Simulation summary

1. Mg4IrPt3 (P4/mmm, No. 123): r²SCAN single-crystal elastic constant C11 248 GPa, single-crystal elastic constant C12 54.3 GPa, single-crystal elastic constant C13 124 GPa, single-crystal elastic constant C33 177 GPa, single-crystal elastic constant C44 95.1 GPa, single-crystal elastic constant C66 30.6 GPa
2. AuBO3 (P2_1/c, No. 14): r2SCAN+rVV10 single-crystal elastic constant C46 -55.2 GPa
3. Sc2MgGeC (P4/mmm, No. 123): r²SCAN single-crystal elastic constant C11 248 GPa, single-crystal elastic constant C12 34.8 GPa, single-crystal elastic constant C13 37.9 GPa, single-crystal elastic constant C33 215 GPa, single-crystal elastic constant C44 82.4 GPa, single-crystal elastic constant C66 89.2 GPa
4. Sc3Pd4Zn2 (C2/m, No. 12): r²SCAN single-crystal elastic constant C46 3.8 GPa
5. HfZr7 (Immm, No. 71): r²SCAN single-crystal elastic constant C11 195 GPa, single-crystal elastic constant C12 53.2 GPa, single-crystal elastic constant C13 42.5 GPa, single-crystal elastic constant C22 163 GPa, single-crystal elastic constant C23 77.1 GPa, single-crystal elastic constant C33 160 GPa
6. MgAs2Te4 (R-3m, No. 166): r2SCAN+rVV10 single-crystal elastic constant C11 89.5 GPa, single-crystal elastic constant C12 26.0 GPa, single-crystal elastic constant C13 21.0 GPa, single-crystal elastic constant C33 37.7 GPa, single-crystal elastic constant C44 17.2 GPa, single-crystal elastic constant C14 6.2 GPa
7. Mg2HgSe3 (Cc, No. 9): r2SCAN+rVV10 single-crystal elastic constant C11 76.4 GPa, single-crystal elastic constant C12 40.2 GPa, single-crystal elastic constant C13 36.0 GPa, single-crystal elastic constant C22 76.8 GPa, single-crystal elastic constant C23 35.9 GPa, single-crystal elastic constant C33 82.8 GPa
8. Ta3Mo7 (C2/m, No. 12): r²SCAN single-crystal elastic constant C44 142 GPa, single-crystal elastic constant C55 106 GPa, single-crystal elastic constant C66 94.3 GPa, single-crystal elastic constant C15 -32.4 GPa, single-crystal elastic constant C25 18.6 GPa, single-crystal elastic constant C35 12.5 GPa
9. tetragonal Tl3PbBr5: r2SCAN+rVV10 single-crystal elastic constant C16 -0.5 GPa
10. BeS (P63mc): r²SCAN single-crystal elastic constant C11 197 GPa, single-crystal elastic constant C12 56.3 GPa, single-crystal elastic constant C13 38.9 GPa, single-crystal elastic constant C33 216 GPa, single-crystal elastic constant C44 62.0 GPa
11. PrCo2As2 (I4/mmm): r²SCAN single-crystal elastic constant C11 234 GPa, single-crystal elastic constant C12 55.5 GPa, single-crystal elastic constant C13 82.4 GPa, single-crystal elastic constant C33 116 GPa, single-crystal elastic constant C44 78.4 GPa, single-crystal elastic constant C66 71.2 GPa
12. YMgInTe3 (Cmcm, No. 63): r2SCAN+rVV10 (remark: elastically unstable) single-crystal elastic constant C44 -2.7 GPa, single-crystal elastic constant C55 23.6 GPa, single-crystal elastic constant C66 22.1 GPa
13. Ba2Pd2Al3 (C2/m, No. 12): r²SCAN single-crystal elastic constant C44 48.1 GPa, single-crystal elastic constant C55 24.9 GPa, single-crystal elastic constant C66 14.5 GPa, single-crystal elastic constant C15 -13.0 GPa, single-crystal elastic constant C25 0.4 GPa, single-crystal elastic constant C35 19.5 GPa
14. Tb5Mg24 (I-43m, No. 217): r²SCAN single-crystal elastic constant C11 81.5 GPa, single-crystal elastic constant C12 21.4 GPa, single-crystal elastic constant C44 20.1 GPa
15. Mn3RhS6 (R-3, No. 148): r²SCAN single-crystal elastic constant C11 114 GPa, single-crystal elastic constant C12 40.4 GPa, single-crystal elastic constant C13 43.1 GPa, single-crystal elastic constant C33 110 GPa, single-crystal elastic constant C44 30.1 GPa, single-crystal elastic constant C14 0.2 GPa
16. In7GaO12 (C2/c): r²SCAN single-crystal elastic constant C11 266 GPa, single-crystal elastic constant C12 129 GPa, single-crystal elastic constant C13 128 GPa, single-crystal elastic constant C22 261 GPa, single-crystal elastic constant C23 126 GPa, single-crystal elastic constant C33 258 GPa